First-principles data

[r²SCAN, harmonic, at constant volume] Hf3Si (Pm-3n): r2SCAN harmonic phonon heat capacity at 298 K = 96.0 J/(mol K)
[r2SCAN meta-GGA] Ba₄PdPt₃ (Pmm2, No. 25): E above hull = 34 meV atom⁻¹, energy of cohesion = 4.44 eV/atom, Fermi-level density of states = 0.08 per eV per atom, bare Sommerfeld coefficient = 1.60 mJ/(mol K²), mass density = 8.65 g/cm^3, formation energy with SOC = -0.734 eV/atom
[a learned potential, quasi-harmonic to first order, at constant pressure, without any electrons' part, on a structure that the potential relaxed and DFT didn't] ZrRh₄Ir (P4/mmm, No. 123): constant-pressure heat capacity at 300 K from a machine-learning potential = 143.4 J/(mol K)
[PBEsol+DMFT] hcp Co (P63/mmc): γel = 12.84 mJ/(mol K²); vs measured: Sommerfeld coefficient = 4.73 mJ/(mol K²) (low-temperature specific heat)
[r2SCAN meta-GGA] Fe₈Sn (I4/mmm, No. 139): E above hull = 125 meV atom⁻¹, energy of cohesion = 4.38 eV/atom, Fermi-level density of states = 0.69 per eV per atom, bare Sommerfeld coefficient = 14.58 mJ/(mol K²), mass density = 8.07 g/cm^3, formation energy with SOC = 0.125 eV/atom
[r2SCAN meta-GGA] B1 YN: molar heat capacity at constant volume at 50 K = 5.2 J/(mol K), molar heat capacity at constant volume at 100 K = 17.8 J/(mol K), molar heat capacity at constant volume at 200 K = 34.4 J/(mol K), molar heat capacity at constant volume at 298 K = 41.4 J/(mol K), molar heat capacity at constant volume at 600 K = 47.4 J/(mol K), molar heat capacity at constant volume at 1000 K = 49.0 J/(mol K); vs measured: heat capacity = 39.3 J/(mol K) (298 K)
[r2SCAN meta-GGA] Zn₂GaAl (Pmma, No. 51): E above hull = 63 meV atom⁻¹, energy of cohesion = 2.28 eV/atom, Fermi-level density of states = 0.28 per eV per atom, bare Sommerfeld coefficient = 2.64 mJ/(mol K²), mass density = 6.13 g/cm^3
[r2SCAN meta-GGA] Pd₃Cu₃In₂ (Pmmm, No. 47): E above hull = 59 meV atom⁻¹, energy of cohesion = 3.91 eV/atom, Fermi-level density of states = 0.27 per eV per atom, bare Sommerfeld coefficient = 5.20 mJ/(mol K²), mass density = 10.29 g/cm^3
[r2SCAN meta-GGA] Y₃IrAl₃Sn₂ (P6̄2m, No. 189): E above hull = 50 meV atom⁻¹, energy of cohesion = 4.95 eV/atom, Fermi-level density of states = 0.24 per eV per atom, bare Sommerfeld coefficient = 5.04 mJ/(mol K²), mass density = 6.57 g/cm^3, formation energy with SOC = -0.861 eV/atom
[r2SCAN meta-GGA] Fe₂CoRhP₂ (Pmc2₁, No. 26): E above hull = 44 meV atom⁻¹, energy of cohesion = 4.84 eV/atom, Fermi-level density of states = 0.48 per eV per atom, bare Sommerfeld coefficient = 6.84 mJ/(mol K²), mass density = 8.16 g/cm^3
[r2SCAN meta-GGA] DyCu₃Ga₂ (P6/mmm, No. 191): E above hull = 68 meV atom⁻¹, Fermi-level density of states = 0.41 per eV per atom, bare Sommerfeld coefficient = 5.82 mJ/(mol K²), mass density = 8.76 g/cm^3
[r2SCAN meta-GGA] ZrAuIn (P6₃/mmc, No. 194): E above hull = 111 meV atom⁻¹, energy of cohesion = 4.34 eV/atom, Fermi-level density of states = 0.71 per eV per atom, bare Sommerfeld coefficient = 5.01 mJ/(mol K²), mass density = 11.07 g/cm^3, formation energy with SOC = -0.529 eV/atom
[r²SCAN+rVV10] amorphous Zn-Hf-O (cation ratio Zn:Hf = 80:20) (remark: a learned potential made the glass): vibrational entropy S_vib at 300 K = 2.81 k_B per atom, zero-point energy (ZPE) = 59.0 meV atom⁻¹
[r²SCAN+rVV10] amorphous ZnSnO₃ (remark: a learned potential made the glass): vibrational entropy S_vib at 300 K = 2.55 k_B per atom, zero-point energy (ZPE) = 64.0 meV atom⁻¹
[r²SCAN+rVV10] amorphous Zr67Hf25Si8 oxide (remark: a learned potential made the glass): vibrational entropy S_vib at 300 K = 2.23 k_B per atom, zero-point energy (ZPE) = 71.2 meV atom⁻¹
[r2SCAN meta-GGA] LaCu2P2 (P-3m1): E above hull = 33 meV atom⁻¹, energy of cohesion = 4.50 eV/atom, Fermi-level density of states = 0.58 per eV per atom, bare Sommerfeld coefficient = 6.85 mJ/(mol K²), mass density = 5.91 g/cm^3
[r²SCAN+rVV10] Y4SnSb2 (I-42d): E above hull = 45 meV atom⁻¹, energy of cohesion = 4.89 eV/atom, Fermi-level density of states = 0.48 per eV per atom, bare Sommerfeld coefficient = 7.91 mJ/(mol K²), mass density = 6.10 g/cm^3, formation energy with SOC = -1.113 eV/atom
[r2SCAN meta-GGA] CaPb₂PtO₆ (Cmmm, No. 65): E above hull = 43 meV atom⁻¹, energy of cohesion = 4.46 eV/atom, Fermi-level density of states = 0.13 per eV per atom, bare Sommerfeld coefficient = 3.0 mJ/(mol K²), mass density = 8.78 g/cm^3, formation energy with SOC = -1.367 eV/atom
[r2SCAN meta-GGA] La4Ni3Ga (Pmm2): E above hull = 34 meV atom⁻¹, energy of cohesion = 4.41 eV/atom, Fermi-level density of states = 0.76 per eV per atom, bare Sommerfeld coefficient = 14.40 mJ/(mol K²), mass density = 6.87 g/cm^3
[r2SCAN meta-GGA] MgCu₂As₂ (I4/mmm, No. 139): E above hull = 198 meV atom⁻¹, energy of cohesion = 3.13 eV/atom, Fermi-level density of states = 0.35 per eV per atom, bare Sommerfeld coefficient = 4.15 mJ/(mol K²), mass density = 5.94 g/cm^3
[r2SCAN meta-GGA] Mg3Pd3Zn2 (Immm): E above hull = 22 meV atom⁻¹, energy of cohesion = 3.11 eV/atom, Fermi-level density of states = 0.24 per eV per atom, bare Sommerfeld coefficient = 4.56 mJ/(mol K²), mass density = 7.07 g/cm^3
[r²SCAN+rVV10] BaCa₄Te₅ (C2/m, No. 12): phonon contribution to the entropy (T = 50 K) = 65 J/(mol K), phonon contribution to the entropy (T = 100 K) = 175 J/(mol K), phonon contribution to the entropy (T = 200 K) = 326 J/(mol K), phonon contribution to the entropy (T = 298 K) = 421 J/(mol K), phonon contribution to the entropy (T = 600 K) = 593 J/(mol K), phonon contribution to the entropy (T = 1000 K) = 720 J/(mol K)
[r2SCAN meta-GGA] Rh₈Pt₂Al (C2/m, No. 12): E above hull = 40 meV atom⁻¹, energy of cohesion = 5.53 eV/atom, Fermi-level density of states = 1.14 per eV per atom, bare Sommerfeld coefficient = 29.6 mJ/(mol K²), mass density = 13.4 g/cm^3, formation energy with SOC = -0.210 eV/atom
[r2SCAN meta-GGA] SrAg₂Au₁₀ (Fmmm, No. 69): E above hull = 50 meV atom⁻¹, energy of cohesion = 3.42 eV/atom, Fermi-level density of states = 0.22 per eV per atom, bare Sommerfeld coefficient = 6.8 mJ/(mol K²), mass density = 15.01 g/cm^3, formation energy with SOC = -0.198 eV/atom
[r2SCAN meta-GGA] Y₂TaNbO₈ (C2, No. 5): coefficient of linear expansion at 300 K averaged over the three principal axes = 7.723 10⁻⁶/K, Grüneisen constant γ at 300 K = 1.423, heat capacity Cp at 300 K = 228.8 J/(mol K), 298.15 K entropy = 224.0 J/(mol K)
[r²SCAN+rVV10] MgSnAsP (Cc): molar heat capacity at constant volume at 50 K = 26.4 J/(mol K), molar heat capacity at constant volume at 100 K = 53.6 J/(mol K), molar heat capacity at constant volume at 200 K = 81.2 J/(mol K), molar heat capacity at constant volume at 298 K = 90.4 J/(mol K), molar heat capacity at constant volume at 600 K = 97.2 J/(mol K), molar heat capacity at constant volume at 1000 K = 98.8 J/(mol K)
[PBEsol+DMFT] Y₂IrNiAl (Imm2, No. 44): γel = 9.790 mJ/(mol K²)
[r2SCAN meta-GGA] PtAu₂In₄ (P1̄, No. 2): E above hull = 85 meV atom⁻¹, energy of cohesion = 3.50 eV/atom, Fermi-level density of states = 0.38 per eV per atom, bare Sommerfeld coefficient = 6.23 mJ/(mol K²), mass density = 11.06 g/cm^3, formation energy with SOC = -0.331 eV/atom
[r2SCAN meta-GGA] Zr2TaZn6 (P6/mmm): E above hull = 86 meV atom⁻¹, energy of cohesion = 3.35 eV/atom, Fermi-level density of states = 0.67 per eV per atom, bare Sommerfeld coefficient = 14.31 mJ/(mol K²), mass density = 8.58 g/cm^3, formation energy with SOC = -0.217 eV/atom
[r2SCAN meta-GGA] La2CuZnO6 (R-3): E above hull = 46 meV atom⁻¹, energy of cohesion = 5.38 eV/atom, Fermi-level density of states = 0.14 per eV per atom, bare Sommerfeld coefficient = 3.2 mJ/(mol K²), mass density = 7.12 g/cm^3
[PBEsol+DMFT] L12 TiAl₃: γel = 5.920 mJ/(mol K²)
[PBEsol+DMFT] PdAgO₂ (Pmmm, No. 47): γel = 4.468 mJ/(mol K²)